Simulation summary

When Gd3Zn11 [Immm] is calculated with r2SCAN, the total magnetic moment per atom is 1.62 μ_B/atom. We ran LDA on MgMn2Rh3 [P4/mmm] and found that its total magnetic moment per atom is 1.26 μ_B/atom. When Zr2CoSb [P21/m] is calculated with r2SCAN, the total magnetic moment per atom is 0.00 μ_B/atom. When Rb2Mn(SO4)F3 [P21/c] is calculated with r2SCAN+U, the total magnetic moment per atom is 0.00 μ_B/atom. When Mn4O7 [P-1] is calculated with r2SCAN+U (remark: the magnetic order is undecided), the total magnetic moment per atom is 0.00 μ_B/atom. When A15 V3Sn is calculated with optB86b-vdW, the total magnetic moment per atom is 0.00 μ_B/atom. When SnSiS3 [P21/m] is calculated with rev-vdW-DF2, the total magnetic moment per atom is 0.00 μ_B/atom. When Mn2Fe3Al4 [P-3m1] (under an applied pressure of 12 GPa) is calculated with mBEEF (remark: doubtful: the cells may be in different spin or electronic states, so their differences needn't come from the stated change), the total magnetic moment per atom is 0.91 μ_B/atom. When Tl3NpPu2Te6 [C2/m] is calculated with r2SCAN+rVV10, the total magnetic moment per atom is 0.00 μ_B/atom. We ran r2SCAN+rVV10 on BiTe [R-3m] and found that its total magnetic moment per atom is 0.00 μ_B/atom. When Eu2AgTe4 [P-4m2] is calculated with r2SCAN+rVV10, the total magnetic moment per atom is 1.92 μ_B/atom. When Rb4BeP2 [R-3m] is calculated with r2SCAN+rVV10, the total magnetic moment per atom is 0.00 μ_B/atom. When a (010) slab of Ta2VO6 [C2/m] (5.6 Å thick film) is calculated with r2SCAN+rVV10, the total magnetic moment per atom is 0.33 μ_B/atom. When NbCo2 [Immm] is calculated with AM05, the total magnetic moment per atom is 0.48 μ_B/atom. When BaZnPtTe3 [P4/nmm] is calculated with r2SCAN, the total magnetic moment per atom is 0.00 μ_B/atom. We ran r2SCAN on KCa26O27 [Fm-3m] and found that its total magnetic moment per atom is 0.00 μ_B/atom.